Calculations on half-Heusler PbPtZr with HSE yield a cell volume (Z = 4) of 266.9 Å³ and a volume per atom of 22.24 Å³. With r2SCANh, we obtain for HfMg12O18V4 [P2/m] a cell volume of 339.9 Å³, a number of atoms in the cell of 35 and a volume per atom of 9.710 Å³. Calculations on BaGe2NiRu [I-4m2] with GGA-PBEsol yield a cell volume of 199.3 Å³, a number of formula units Z of 2 and a volume per atom of 19.93 Å³. With r2SCAN+D4, we obtain for HLiO4Te [Pc] a cell volume of 149.4 Å³ and a number of atoms in the cell of 14. Calculations on Pt2Mo-type VNi2 [Immm] with GGA-PBEsol yield a cell volume of 65.93 Å³ and a number of formula units Z of 2. With LDA, we obtain for BPd [Cmcm] a cell volume (Z = 4) of 79.76 Å³. With PET-OMat-S (machine-learned potential), we obtain for CNb4PSb2 [P-3m1] a cell volume (Z = 1) of 140.9 Å³ and a volume per atom of 17.61 Å³. With GGA-PBE, we obtain for Au [Im-3m] a cell volume (2 atoms) of 36.03 Å³. With MS-PBEl, we obtain for TaVGa2 [Amm2] a cell volume of 122.5 Å³ and a number of formula units Z of 2. With HSE, we obtain for Ag3BiCsRb2Sb [R3m] a cell volume (hexagonal axes) of 878.3 Å³, a number of atoms in the cell of 24 and a volume per atom of 36.60 Å³. Calculations on Cd5STe5Zn [P3m1] with Stillinger-Weber (force field) yield a cell volume (12 atoms) of 376.2 Å³. With revPBE, we obtain for HfZrO4 [P-4m2] a cell volume of 69.95 Å³ and a number of atoms in the cell of 6. With AM05, we obtain for CsCl-type RuSc a cell volume of 31.72 Å³ and a number of formula units Z of 1. With r2SCAN+U, we obtain for BiLu7Mo4O24 [P1] a cell volume (Z = 1) of 434.5 Å³ and a volume per atom of 12.07 Å³. With r²SCAN, we obtain for half-Heusler GeHfPt [F-43m] a cell volume (Z = 4) of 231.1 Å³. Calculations on Ca2O4Ti [Pba2] with r²SCAN yield a cell volume of 174.0 Å³ and a number of atoms in the cell of 14.